Simulation summary

| crystal | symmetry | system | method | remark | result |
|---|---|---|---|---|---|
| AgCuSnSe4 | Imma | - | r2SCAN meta-GGA | - | g(EF) 0.46 per eV per atom |
| SrGa2Sb2O7 | No. 155 | hole-type charge carriers | HSE06 with spin–orbit coupling | - | peak relaxation-time-normalized power factor at room temperature 7.5 ×10¹⁰ W/(m K² s); peak relaxation-time-normalized power factor at 600 K 20 ×10¹⁰ W/(m K² s); peak relaxation-time-normalized power factor at 900 K 27 ×10¹⁰ W/(m K² s) |
| GaSiPN4 | Cc | - | HSE06 hybrid DFT | - | theoretical energy gap 5.6 eV |
| Ta5V3N6 | No. 12 | - | r2SCAN meta-GGA | - | mean nearest-neighbour (NN) spacing 2.076 angstrom; cell parameter a 6.096 angstrom; length of lattice vector b 8.209 angstrom; c-axis lattice parameter 6.098 angstrom; lattice parameter β (conventional cell) 90.09 deg; mean distance d_avg of the 4 nearest atoms from the V site 2.087 angstrom |
| Y2FeSn2 | No. 12 | - | r2SCAN meta-GGA | - | Y 4d contribution to N(EF) in states per eV per Y atom 0.66; Fe 3d contribution to N(EF) in states per eV per Fe atom 0.83; Sn 5s contribution to N(EF) in states per eV per Sn atom 0.012; Sn 5p contribution to N(EF) in states per eV per Sn atom 0.17 |
| ZnIn2CrF6 | No. 139 | - | r²SCAN+U | - | In NQCC (absolute value) 26.3 MHz; highest nuclear quadrupole resonance frequency of indium 4.39 MHz; principal component of the electric field gradient at the chromium site -3.73 ×10²¹ V/m²; EFG asymmetry (Cr) 0.00; Cr NQCC (absolute value) 13.5 MHz; highest nuclear quadrupole resonance frequency of chromium 6.76 MHz |
| Fm-3m LaBi(100)/Fm-3m Rb2TeCl6(100) interface | - | - | r²SCAN+rVV10 with HSE06 band edges | this method failed a lab check: a barrier's change between two metals on one substrate | n-type Schottky barrier height 0.65 eV; p-type Schottky barrier height 2.43 eV |
| Ca3Ni2Pt7 | No. 166 | - | r2SCAN meta-GGA | - | shear modulus 66.0 GPa; Young's modulus (Y) 173 GPa; Poisson's ratio σ 0.31; crystallographic density Dx 12.6 g/cm3; inverse volume compressibility 153 GPa; A^U 0.41 |
| CaMoSbO6 | No. 15 | - | r²SCAN+U | - | average spin moment ms per Mo site including the moments it induces 1 Bohr magnetons |
| Sr4MgRe2O12 | No. 166 | hole-type charge carriers | r²SCAN with spin–orbit coupling | - | peak relaxation-time-normalized power factor at room temperature 24 ×10¹⁰ W/(m K² s); peak relaxation-time-normalized power factor at 600 K 35 ×10¹⁰ W/(m K² s); peak relaxation-time-normalized power factor at 900 K 38 ×10¹⁰ W/(m K² s) |
| alpha-NdB3O6 | - | Nd_i | r²SCAN with HSE06 band edges | 4f levels left out | ε(+3/+2) − Ev 4.16 eV; Ec − ε(+3/+2) 3.23 eV; ε(0/-1) − Ev 6.17 eV; ε(-1/-2) − Ev 6.26 eV |
| ScRhAgAu | No. 47 | - | r2SCAN meta-GGA | - | closest Ag–Au contact distance 2.78 angstrom; closest Sc–Rh contact distance 2.78 angstrom |
| Pnma LaYO3(100)/Fd-3m ZnCr2O4(110) interface | - | - | r²SCAN+rVV10 | - | work of separation W_sep 2.65 J m⁻²; shortest distance across the interface 1.90 angstrom; interface dipole potential step ΔV -1.77 eV |
| CoRh4Ga5 | No. 123 | - | r2SCAN meta-GGA | - | absorption cross section per unit volume of a small sphere in water from 400 to 700 nm 17 μm²/μm³; absorption cross section per unit volume of a small sphere in water from 700 to 1350 nm 6.5 μm²/μm³ |
| V3Re | No. 123 | - | HSE06 hybrid DFT | - | softest optical mode frequency at q = 0 (negative if unstable) 141.7 cm-1 |
| ordered ZrGa0.5Al1.5 | No. 166 | - | r2SCAN meta-GGA | - | average Bader charge of Zr 0.95 e; average Bader charge of Ga -1.74 e; average Bader charge of Al -0.05 e |
| CsSbSe2 | P21/c | on the r2SCAN+rVV10 structure | DD-RSH-CAM with spin-orbit coupling | - | theoretical energy gap 2.3 eV |
| Rb2KPbF8 | No. 10 | - | r²SCAN shifted to the HSE06 gap | - | refractive index along the a axis at 589 nm 1.42; refractive index nb at 589 nm 1.44; refractive index at 589 nm normal to the ab plane 1.55 |
| Ni8Ga2P | No. 71 | - | r2SCAN meta-GGA | - | absorption cross section per unit volume of a small sphere in water from 400 to 700 nm 21 μm²/μm³; absorption cross section per unit volume of a small sphere in water from 700 to 1350 nm 4.6 μm²/μm³ |
| CuInCr4Se8 | F-43m | - | r2SCAN meta-GGA | - | principal component of the electric field gradient at the copper site 0.00 ×10²¹ V/m²; principal component of the electric field gradient at the indium site 0.00 ×10²¹ V/m²; principal component of the electric field gradient at the chromium site -1.09 ×10²¹ V/m²; EFG asymmetry (Cr) 0.00; Cr NQCC (absolute value) 3.96 MHz; highest nuclear quadrupole resonance frequency of chromium 1.98 MHz |
| HfTi2Se4 | C2/m | - | r2SCAN meta-GGA | - | g(EF) 0.35 per eV per atom |
| MgPb4S3Se2 | I4/mmm | - | r2SCAN meta-GGA | - | theoretical energy gap 1.2 eV |
| CaRh3GaSn | P-6m2 | - | r2SCAN meta-GGA | - | resistivity × MFP, worst axis 32.1 ×10⁻¹⁶ Ω m² |
| Mg2TeSe | R3m | - | QSGW | - | Eg^dir (QSGW) 4.01 eV |